DFT results

| formula | symmetry | system | functional | remark | result | experiment |
|---|---|---|---|---|---|---|
| CaSr₂BaO₄ | Cmmm, orthorhombic | -2.4% biaxial strain in the (001) plane | DFT (r2SCAN) | - | theoretical direct gap Eg,dir 3.234 eV | - |
| SnLa₄TeSe₂ | Imma, orthorhombic | - | r2SCAN+rVV10 | - | nearest-neighbour La–Se distance 3.07 angstrom; nearest-neighbour La–Sn distance 3.18 angstrom; nearest-neighbour La–Te distance 3.23 angstrom | - |
| K₄GeSe₄ | P-43n, cubic | germanium-site vacancy, site 6c at 0.25 0.5 0 | hybrid DFT (HSE06) | - | (+2/+1) charge transition level above the VBM 0.71 eV; (+2/+1) charge transition level below the CBM 2.52 eV; (+1/0) charge transition level above the VBM 1.40 eV; (+1/0) charge transition level below the CBM 1.84 eV; (0/−2) charge transition level above the VBM 2.19 eV; (0/−2) charge transition level below the CBM 1.04 eV | - |
| Ba2Ga2Ge2As | C2/m | - | DFT (r2SCAN) | - | real part of the relative permittivity at 633 nm 5.5; imaginary part of the dielectric function at 633 nm 14 | - |
| FeAgO₂ | C2/c, monoclinic | at 600 K | r2SCAN+U | - | 50% quantile of the κL-weighted phonon frequency distribution 105 cm-1; 90% quantile of the κL-weighted phonon frequency distribution 269 cm-1 | - |
| In₃MgBa₃ | C2/m, monoclinic | - | DFT (r2SCAN) | - | ωp 1.85 eV; r.m.s. Fermi speed 2.29 ×10⁵ m/s; interconnect figure of merit ρλ 36.5 ×10⁻¹⁶ Ω m²; lowest free-carrier plasma energy 1.59 eV; largest principal value of ωp 2.24 eV; resistivity–mean free path product along the best axis 24.7 ×10⁻¹⁶ Ω m² | - |
| Sc4P3S | Cmmm | (110) surface, ending in half a plane of PS over 2 Sc | DFT (r2SCAN) | - | E_vac − EF 5.0 eV | - |
| GaInZnTe₂Se₂ | P1, triclinic | - | r2SCAN+rVV10 | without LO-TO splitting | maximum zone-center phonon frequency (no LO-TO splitting) 232 cm-1 | - |
| Mg₃Ca₄H₁₄ | P-62m, hexagonal | - | r2SCAN+rVV10 | - | E_f -0.5 eV/atom | - |
| Bi₃MnZr₅ | P-62m, hexagonal | - | DFT (r2SCAN) | - | electronic density of states N(EF) with SO coupling 0.55 per eV per atom | - |
| MnPt5Ge | P4/mmm | - | DFT (r2SCAN) | - | μ0M 0.46 T; spin polarization P at the Fermi energy 12 % | - |
| C₂₀H₁₂ClNO₄S | P-1, triclinic | - | r2SCAN+rVV10 | - | N 2p electron count per atom (filled states) 3.2; occupied N 2p band center relative to the valence band maximum -5.78 eV; S 3p electron count per atom (filled states) 3.8; occupied S 3p band center relative to the valence band maximum -3.24 eV; Cl 3p electron count per atom (filled states) 5.1; occupied Cl 3p band center relative to the valence band maximum -3.25 eV | - |
| GaPtW₄S₈ | F-43m, cubic | - | DFT (PBEsol) | - | average volume per atom 18 Å³/atom | - |
| V₂O₃ | P-1, triclinic | - | hybrid DFT (HSE06) | - | size of the largest magnetic moment inside any vanadium atomic sphere 1.45 μ_B | V2O3 (phase not stated): ordered moment 1.2 μB (for V, antiferromagnetic insulating phase) |
| Al₄ScSr | F-43m, cubic | - | DFT (r2SCAN) | - | E_f -0.3 eV/atom | - |
| Bi₂NaLiTe₄ | P2/m, monoclinic | - | mTASK | - | CBM effective mass 0.22 m_0 | - |